Calculated properties

Q: What does DFT (r2SCAN) give for BiInTe2 (#160)?
A: The lowest ω_opt(Γ) (< 0 if imaginary) is 48.34 cm-1, the average linear CTE at 300 K is 12.13 10⁻⁶/K, the Gruneisen gamma at 300 K is 0.621, the isobaric heat capacity at 300 K is 99.36 J/(mol K) and the third-law entropy at 298.15 K is 216.48 J/(mol K).

Task: estimate the DFT (r2SCAN) result for Hg2CuBS4 (#82).
Answer: lowest ω_opt(Γ) (< 0 if imaginary) 34.20 cm-1, average linear CTE at 300 K 9.066 10⁻⁶/K, Gruneisen gamma at 300 K 1.168, isobaric heat capacity at 300 K 175.20 J/(mol K) and third-law entropy at 298.15 K 260.72 J/(mol K)

Task: estimate the PBEsol+DMFT result for the (001) surface of SrNi4P2 (P42/mnm) (3.5 Å film).
Answer: electronic specific-heat coefficient γ 24.780 mJ/(mol K²)

Task: estimate the DFT (r2SCAN) result for RuFe4Zr5 (#123).
Answer: E_hull 94 meV per atom, cohesive energy (E_coh) 5.51 eV/atom, DOS at E_F 0.35 per eV per atom, Sommerfeld constant without mass enhancement 8.2 mJ/(mol K²) and ρ_calc 7.90 g/cm3